Formula, Symmetry, Method, Remark, Result
K2NiF4-type Sr2VO4, -, AM05, other calculations of this phase find no net moment, magnetic moment per formula unit 0.78 μB
Zr5Te4, I4/m, r2SCAN, -, magnetic moment 0.00 μB per formula unit
Zr2RuSi2, C2/m, r2SCAN, -, net moment 0.00 μB/formula unit
Ba8As5O, I-4, r2SCAN+rVV10, -, net magnetic moment 0.00 μB per formula unit
YO(O2), C2/m, r2SCAN+rVV10, -, net moment per formula unit 0.00 μB
CrTl, Fd-3m, LDA, -, net moment per formula unit 0.00 μB
La3Co2NbO9, P21/c, r2SCAN+U, -, total spin moment 0.00 μB per formula unit
PbTiTeO6, P312, r2SCAN, -, net magnetic moment 0.00 μB per formula unit
CrO(OH), Pmn21, r2SCAN+U+rVV10, -, magnetic moment per formula unit 0.00 μB
RbSrF3, Pnma, r2SCAN, -, net moment per formula unit 0.00 μB
LiMgV4N6, P6322, r2SCAN, -, total magnetic moment per formula unit 0.00 μB
Y5AsTe4, I4/mmm, r2SCAN+rVV10, -, total magnetic moment 0.00 μB/formula unit
cadmium oxalate (CdC2O4), P21/c, r2SCAN, -, net magnetic moment 0.00 μB per formula unit
CaMgSb, I4/mmm, r2SCAN, -, M_tot per f.u. 0.00 μB
Rb3NiO2, P3121, r2SCAN, -, magnetic moment 0.00 μB per formula unit
NbWCo6, P-6m2, PBE, doubtful; another spin order may be lower, magnetic moment per formula unit 2.02 μB